When matlockite-type BiOBr is calculated with r2SCAN+rVV10, the specific heat at constant volume at 298 K is 0.222 J/g·K.